CaC2-type YC<sub>2</sub>, at 3 GPa by r²SCAN+SOC => average DOS within approximately ±0.2 eV of the Fermi level 0.239 states/eV per atom, average electron speed at the Fermi level 9.774 10⁵ m/s